Calculated properties

Task: estimate the PET-OMat-S (machine-learned potential) result for Li3UO4 (I4/mmm) (+3% uniaxial strain along [100]).
Answer: wavenumber of the lowest-lying optical phonon at the Brillouin zone centre (negative if imaginary) 102.6 cm⁻¹

Q: What does r2SCAN shifted to the HSE06 gap + SOC give for BiMg2SrSb (#156)?
A: The theoretical offset of the absorption onset above the band gap is 0.43 eV, the photon energy at which the direct absorption coefficient reaches 10 μm⁻¹ is 2.08 eV, the α_direct at λ = 589 nm is 11 per μm and the photovoltaic efficiency limit of a 0.5 μm film from direct optical transitions is 19.2 %.

Task: estimate the r2SCAN+rVV10 result for La3NTe3 (C2/m).
Answer: theoretical spin-orbit-corrected direct band-gap energy 1.58 eV

Task: estimate the r2SCAN meta-GGA result for LaZnPO (R-3m) (at 600 K).
Answer: cubic-to-harmonic force ratio in percent at classical thermal displacements 25, Γ_4ph as a percentage of Γ_total for heat-carrying phonons 11 and percent of lattice heat conduction due to interband phonon tunneling 6

Q: What does r2SCAN meta-GGA give for Mo6Fe7 (R-3m)?
A: The intermediate-to-maximum principal plasma frequency ratio is 1, the solar absorptance αs (flat surface) is 34 %, the T_vis (daylight, 10 nm thick film) is 13 %, the plasmonic quality factor −ε1/ε2 at 633 nm is 0.08, the reflectance R at λ = 633 nm is 64 % and the reflectivity difference ΔR between polarisations at λ = 633 nm is 3 points.

Task: estimate the r2SCAN meta-GGA result for Al2Ta3Si4 (#5) (in the Mo3Al2Si4 lattice).
Answer: average DOS within approximately ±0.2 eV of the Fermi level 0.157 states/eV per atom

Q: What does r2SCAN+rVV10 shifted to the HSE06 gap give for cesium tetrabromoaluminate (#62)?
A: The na(589 nm) is 1.74, the refractive index along the b axis at 589 nm is 1.73 and the RI at 589 nm (along c) is 1.73.

Q: What does r2SCAN meta-GGA give for Pd2ScCa (#123)?
A: The ΔEf is -0.81 eV per atom.

Task: estimate the MACE-MPA-0 (machine-learned potential) result for L12 TiPd3 (Pm-3m) (-3.6% uniaxial strain along [111]).
Answer: energy relative to the unstrained structure 18.61 meV per atom and uniaxial normal stress (compression negative) -11.00 GPa

Task: estimate the r2SCAN+rVV10 result for C14H16CdN2O6S (#15).
Answer: B0 23 GPa

Q: What does r2SCAN meta-GGA give for LaAl3 (P63/mmc)?
A: The 5d-projected local density of states at the Fermi level per eV per lanthanum atom is 0.63, the 4f-projected local density of states at the Fermi level per eV per lanthanum atom is 0.13 and the 3p-projected local density of states at the Fermi level per eV per aluminum atom is 0.25.

Q: What does r2SCAN meta-GGA give for iridium sesquisulfide (#60)?
A: The band center of the strongest IR absorption is 385 cm⁻¹, the integrated molar absorption coefficient of the strongest IR band is 165 km/mol, the ΣI_IR is 559 km/mol and the highest polar longitudinal optical phonon frequency is 442 cm⁻¹.

Task: estimate the r2SCAN meta-GGA result for BaB4S7 (#31).
Answer: centre wavenumber of the strongest Raman band 348 cm⁻¹, area percentage of the strongest Raman peak 10, scattering efficiency per unit path length and solid angle of the strongest Raman peak 97 ×10⁻⁹ per cm per sr, sum of the scattering efficiencies of all Raman lines 1000 ×10⁻⁹ per cm per sr and average electronic dielectric constant 5.94

Q: What does r2SCAN meta-GGA give for InHf4SiC2 (#187)?
A: The maximum ρλ over the transport axes is 25.8 ×10⁻¹⁶ Ω m².

Task: estimate the r2SCAN meta-GGA result for ordered Mg2In2.5Al0.5 (#123).
Answer: ΔEf -0.07 eV per atom

Q: What does r2SCAN with HSE06 band edges give for C on O's site in TlCd(NO2)3 (R3) (site 9b at 0.0 0.77 0.29, in equilibrium with the phases into which the crystal would decompose) (remark: further charges may be stable)?
A: The formation energy with the Fermi level at midgap is 6.68 eV.

Task: estimate the r2SCAN meta-GGA result for PuCu2Ag3O6 (#12).
Answer: CBM effective mass 33.00 mₑ

Task: estimate the r2SCAN+rVV10 with HSE06 band edges result for a ThTe(111)/TiO2(101) (P42/mnm) stack (remark: this method failed a lab check: a barrier's change between two metals on one substrate).
Answer: n-type SBH 0.444 eV and p-type SBH 2.93 eV

Task: estimate the DFT (PBEsol) result for RuLaBa2O6 (#2) (remark: not the ground state).
Answer: net magnetization 0.30 μB/atom

Task: estimate the r2SCAN with HSE06 band edges result for a Sr self-interstitial in W2Sr3O9 (#15) (remark: further charges may be stable).
Answer: (+/2+) defect level above the top of the valence band 3.61 eV and (+/2+) defect level below the bottom of the conduction band 0.69 eV

Task: estimate the r2SCAN meta-GGA result for RhGdNaH6 (#216).
Answer: interband ε2 at 3 eV 1.4 and interband ε2 at 5 eV 6.2

Task: estimate the r2SCAN meta-GGA result for AgIrMg5 (#123).
Answer: maximum ρλ over the transport axes 15.8 ×10⁻¹⁶ Ω m²

Q: What does r2SCAN with HSE06 band edges give for Zr5Te4 on Si(110) (remark: this method failed its lab check)?
A: The n-type SBH is 0.43 eV and the p-type SBH is 0.69 eV.

Task: estimate the r2SCAN with HSE06 band edges result for substitutional C on the N site in BeLiN (#14).
Answer: PL FWHM (300 K, hole capture, initial charge -1) 0.59 eV